We ran r2SCAN on SrFePtO$_6$ (P312) and found that its atomic volume is 13.2 Å3/atom.